Computed values

We ran GGA-PBEsol on SrAg<sub>2</sub>AuGa<sub>4</sub> (I4/mmm) (+3.6% uniaxial strain along [001], other dimensions held) (remark: doubtful) and found that its strain energy is 7.043 meV per atom.
When Ga<sub>4</sub>Sb<sub>2</sub>O<sub>9</sub> (Pbam) is calculated with r2SCAN meta-GGA, the mean Ga Bader volume is 7.7 Å³, the mean Sb Bader volume is 19.8 Å³ and the mean O Bader volume is 13.5 Å³.